Formula; Symmetry; Functional; Result; experiment
CaYCuS3; Pnma; DFT-r2SCAN; "shear modulus 34.8 GPa; Young's modulus 88.3 GPa; Poisson ratio 0.27; density 3.87 g/cm³; hydrostatic bulk modulus 62.8 GPa; universal anisotropy index 0.47"; -
barium tantalum oxide (BaTa2O6); P-31m; DFT-r2SCAN; "shear modulus 39.3 GPa; Young's modulus 104 GPa; Poisson ratio 0.32; density 7.02 g/cm³; hydrostatic bulk modulus 83.2 GPa; universal anisotropy index 1.9"; BaTa2O6 (hexagonal, P6/mmm): density 7.65 g/cm³ (experimental density)
intermetallic LaAu4Ga3; P4/mmm; DFT-r2SCAN; "shear modulus 23.7 GPa; Young's modulus 65.8 GPa; Poisson ratio 0.39; density 11.7 g/cm³; hydrostatic bulk modulus 98.0 GPa; universal anisotropy index 0.69"; -
hafnium tantalum niobium carbide (HfTaNbC3); Imm2; DFT-PBEsol; "shear modulus 218 GPa; Young's modulus 528 GPa"; -
intermetallic Mg4IrAg3; P4/mmm; DFT-r2SCAN; "shear modulus 43.5 GPa; Young's modulus 111 GPa; Poisson ratio 0.28; density 7.44 g/cm³; hydrostatic bulk modulus 84.4 GPa; universal anisotropy index 1.1"; -
yttrium palladium silver silicide (YPdAgSi2); I-4m2; DFT-r2SCAN; "shear modulus 60.1 GPa; Young's modulus 156 GPa; Poisson ratio 0.29; density 6.79 g/cm³; hydrostatic bulk modulus 125 GPa; universal anisotropy index 0.09"; -
Sr2MgGa2; C2/m; DFT-r2SCAN; "shear modulus 16.5 GPa; Young's modulus 42.4 GPa; Poisson ratio 0.28; density 3.92 g/cm³; hydrostatic bulk modulus 30.8 GPa; universal anisotropy index 3.2"; -
hafnium titanium carbide (Hf2Ti2C3); C2/m; r2SCAN+rVV10; "shear modulus 153 GPa; Young's modulus 365 GPa"; -
magnesium aluminum oxide (MgAl2O4); R-3m; DFT-r2SCAN; "shear modulus 64 GPa; Young's modulus 157 GPa"; MgAl2O4 (spinel, Fd-3m): shear modulus 108.3 GPa (single crystal, 298 K, natural crystal, isotropic Hashin-Shtrikman average of single-crystal constants, rectangular parallelepiped resonance), Young's modulus 238 GPa (ceramic, 298 K)
intermetallic Dy4CoCd; F-43m; DFT-r2SCAN; "shear modulus 26.9 GPa; Young's modulus 70.4 GPa; Poisson ratio 0.31; density 9.21 g/cm³; hydrostatic bulk modulus 61.2 GPa; universal anisotropy index 0.03"; -
ZnIn2As2I2; Pmn21; r2SCAN+rVV10; "shear modulus 14 GPa; Young's modulus 35 GPa"; -
Sc5RuPd4; P4/mmm; DFT-r2SCAN; "shear modulus 49.2 GPa; Young's modulus 131 GPa; Poisson ratio 0.33; density 7.12 g/cm³; hydrostatic bulk modulus 127 GPa; universal anisotropy index 0.03"; -